DFT results

monoclinic C10H8Cl2I2N2Pt (C2/c, no. 15) by r2SCAN+rVV10 shifted to the HSE06 gap → refractive index for 589 nm light polarised parallel to the b-axis 1.84, n (λ = 589 nm, E at 9° to c) 2.00, RI at 589 nm (almost normal to the bc plane) 2.22